First-principles data

Crystal & Space group & Case & experimental value & Theory & Remark & Result \\
\hline
Sr3AsP & P21/c, No. 14 & evaluated at temperature T = 600 K & - & r2SCAN+rVV10 & - & lattice thermal conductivity within one 100 nm grain (a) 0.83 W/(m K); lattice thermal conductivity within one 100 nm grain (b) 0.66 W/(m K); lattice thermal conductivity within one 100 nm grain (c) 0.80 W/(m K) \\
cubic potassium niobate & - & - & C11 = 255 GPa (cubic, high-temperature cubic phase), C12 = 80 GPa (cubic, high-temperature cubic phase) & BEEF-vdW & - & isotropic shear modulus 112 GPa; isotropic Young's modulus 275 GPa; isotropic Poisson's ratio 0.226; elastic constant C11 362 GPa; elastic constant C12 70.3 GPa; elastic constant C13 70.3 GPa \\
Cu2Al2SeS3 & C2 & interstitial H & - & r2SCAN with HSE06 band edges & further charges may be stable & zero phonon line (electron capture at charge +1) 1.62 eV; relaxation energy (electron capture at charge +1) 1.78 eV \\
Zn2PdV2O8 & P-1, No. 2 & - & - & the Bethe-Salpeter equation (on r2SCAN's bands) & - & binding energy of the lowest singlet exciton by the Bethe-Salpeter equation 1.108 eV; separation of the lowest singlet from the first that isn't dark 754 meV; height of the lowest singlet exciton above the lowest triplet 470.7 meV \\